Calculated properties

Compound; Space group; Method; Density [g/cm³]; Energy above competing phases [meV/atom]; Cohesive energy [eV/atom]; States at Fermi level [per eV per atom]
titanium ruthenium phosphide (TiRu2P3); P212121; r2SCAN+rVV10; 6.83; 106; 5.63; 0.75